monoclinic HfNbSi$_{2}$ in P2$_{1}$/c, #14 was studied in PET-MAD, harmonic, at constant volume, on a structure that the potential relaxed and DFT didn't, where its harmonic vibrational heat capacity at T = 298 K using a machine-learning force field (MLFF) equals 88.4 J/(mol K).
Within a learned potential, harmonic, at constant volume, on a structure that the potential relaxed and DFT didn't, MnMoO4 in I41/a is found to have a harmonic vibrational heat capacity at T = 298 K using a machine-learning force field (MLFF) of 113.4 J/(mol K). As measured, MnMoO4 (C2/m) has a heat capacity of 124.1 J/(mol K) (298 K).
monoclinic B$_{2}$Mg$_{4}$Sn in Cm, #8 was studied in PET-MAD, harmonic, at constant volume, on a structure that the potential relaxed and DFT didn't, where its harmonic vibrational heat capacity at T = 298 K using a machine-learning force field (MLFF) equals 147.7 J/(mol K).
Sr3Mo2Al3 in Cmcm was studied in PET-OMat, harmonic, at constant volume, on a structure that the potential relaxed and DFT didn't, where its harmonic vibrational heat capacity at T = 298 K using a machine-learning force field (MLFF) equals 187.2 J/(mol K).